According to r2SCAN, intrinsic part, bands filled at 300 K, LaGeBi in Cmcm has a collinear spin Hall conductivity from r2SCAN with spins parallel to the spin current of 58 ħ/e S/cm and a spin Hall conductivity σSH from the r2SCAN meta-GGA of -185 ħ/e S/cm.